Calculated properties

RbUBS₄ (space group P2₁/m) by r²SCAN -> electrons per atom (filled shells, Rb 4p) 6.0, band centre from the valence band top (filled shells, Rb 4p) -10.93 eV, electrons per atom (filled shells, U 6d) 2.2, electrons per atom (filled shells, U 5f) 2.9, band centre from the valence band top (filled shells, U 5f) -0.65 eV, electrons per atom (filled shells, B 2p) 2.3
Ca₃SbP (space group Cm) by r2SCAN+rVV10 -> electrons per atom (filled shells, Sb 5s) 1.8, band centre from the valence band top (filled shells, Sb 5s) -8.31 eV, electrons per atom (filled shells, Sb 5p) 5.0, band centre from the valence band top (filled shells, Sb 5p) -1.39 eV, electrons per atom (filled shells, P 3p) 5.0, band centre from the valence band top (filled shells, P 3p) -1.60 eV
CsBiZnSe₃ (space group P2₁/m) by r2SCAN+rVV10 -> electrons per atom (filled shells, Cs 5p) 6.0, band centre from the valence band top (filled shells, Cs 5p) -8.06 eV, electrons per atom (filled shells, Bi 6s) 2.0, band centre from the valence band top (filled shells, Bi 6s) -9.82 eV, electrons per atom (filled shells, Bi 6p) 2.3, electrons per atom (filled shells, Zn 3d) 10
La2Pt4Sn3Ge (space group P-4m2) by r²SCAN -> electrons per atom (filled shells, La 5d) 2.1, band centre from the Fermi level (filled shells, La 5d) -2.51 eV, electrons per atom (filled shells, La 4f) 0.2, band centre from the Fermi level (filled shells, La 4f) -1.92 eV, electrons per atom (filled shells, Pt 5d) 9.0, band centre from the Fermi level (filled shells, Pt 5d) -3.60 eV
Pu₂BrCl₅ (space group Pm) by r2SCAN+U -> electrons per atom (filled shells, Pu 6d) 1.8, electrons per atom (filled shells, Pu 5f) 5.2, band centre from the valence band top (filled shells, Pu 5f) -0.84 eV, electrons per atom (filled shells, Br 4p) 5.2, band centre from the valence band top (filled shells, Br 4p) -2.04 eV, electrons per atom (filled shells, Cl 3p) 5.3
Tl₂GeCl₂F₄ (space group C2/m) by r2SCAN+rVV10 -> electrons per atom (filled shells, Tl 6s) 1.9, band centre from the valence band top (filled shells, Tl 6s) -2.50 eV, electrons per atom (filled shells, Tl 6p) 0.5, band centre from the valence band top (filled shells, Tl 6p) -2.95 eV, electrons per atom (filled shells, Ge 4s) 0.7, band centre from the valence band top (filled shells, Ge 4s) -8.18 eV
Ba6Au2TlI3 (space group C2/m) by r2SCAN+rVV10 -> electrons per atom (filled shells, Tl 6p) 3.3, band centre from the Fermi level (filled shells, Tl 6p) -0.62 eV, electrons per atom (filled shells, I 5p) 5.7, band centre from the Fermi level (filled shells, I 5p) -4.95 eV
La₂Mg₆Ag₃ (space group P-62m) by r²SCAN -> electrons per atom (filled shells, La 5d) 2.5, band centre from the Fermi level (filled shells, La 5d) -1.42 eV, electrons per atom (filled shells, La 4f) 0.1, band centre from the Fermi level (filled shells, La 4f) -1.18 eV, electrons per atom (filled shells, Ag 4d) 9.8, band centre from the Fermi level (filled shells, Ag 4d) -5.22 eV
Sc4RhPd2 (space group Cmmm) by r²SCAN -> electrons per atom (filled shells, Sc 3d) 1.8, band centre from the Fermi level (filled shells, Sc 3d) -2.03 eV, electrons per atom (filled shells, Rh 4d) 8.4, band centre from the Fermi level (filled shells, Rh 4d) -2.70 eV, electrons per atom (filled shells, Pd 4d) 9.3, band centre from the Fermi level (filled shells, Pd 4d) -3.90 eV
CsHf₂Br₉ (space group P2/c) by r2SCAN+rVV10 -> electrons per atom (filled shells, Cs 5p) 6.0, band centre from the valence band top (filled shells, Cs 5p) -6.59 eV, electrons per atom (filled shells, Hf 5d) 2.5, electrons per atom (filled shells, Br 4p) 5.3, band centre from the valence band top (filled shells, Br 4p) -1.50 eV
FeSeO₄·H₂O (space group C2/c) by r2SCAN+U -> electrons per atom (filled shells, O 2p) 5.0, band centre from the valence band top (filled shells, O 2p) -4.51 eV
CaMgPt₂Ge₂ (space group P-3m1) by r²SCAN -> electrons per atom (filled shells, Pt 5d) 9.2, band centre from the Fermi level (filled shells, Pt 5d) -3.66 eV, electrons per atom (filled shells, Ge 4s) 1.6, band centre from the Fermi level (filled shells, Ge 4s) -9.07 eV, electrons per atom (filled shells, Ge 4p) 3.3, band centre from the Fermi level (filled shells, Ge 4p) -3.52 eV
Bi₃InSe₆ (space group Cmc2₁) by r2SCAN+rVV10 -> electrons per atom (filled shells, Bi 6s) 2.0, band centre from the valence band top (filled shells, Bi 6s) -10.04 eV, electrons per atom (filled shells, Bi 6p) 2.3, electrons per atom (filled shells, In 5s) 1.0, band centre from the valence band top (filled shells, In 5s) -6.00 eV, electrons per atom (filled shells, In 5p) 1.6
SrCu₅P₂ (space group Immm) by r²SCAN -> electrons per atom (filled shells, Cu 3d) 9.7, band centre from the Fermi level (filled shells, Cu 3d) -3.32 eV, electrons per atom (filled shells, P 3p) 4.4, band centre from the Fermi level (filled shells, P 3p) -4.30 eV
Rb₂ZrAs₂S₆ (space group P-3) by r2SCAN+rVV10 -> electrons per atom (filled shells, Rb 4p) 6.0, band centre from the valence band top (filled shells, Rb 4p) -10.05 eV, electrons per atom (filled shells, Zr 4d) 2.5, electrons per atom (filled shells, As 4s) 1.8, band centre from the valence band top (filled shells, As 4s) -10.02 eV, electrons per atom (filled shells, As 4p) 2.8
Er₅Ru₁₉P₁₂ (space group P-62m) by r²SCAN -> electrons per atom (filled shells, Er 5d) 2.1, band centre from the Fermi level (filled shells, Er 5d) -2.92 eV, electrons per atom (filled shells, Ru 4d) 7.4, band centre from the Fermi level (filled shells, Ru 4d) -2.67 eV, electrons per atom (filled shells, P 3p) 3.3, band centre from the Fermi level (filled shells, P 3p) -5.16 eV